{"compound": "MnHfF6", "space_group": "R-3", "method": "TM", "remark": "other calculations of this phase find no net moment", "magnetic moment [μB/formula unit]": 5.00}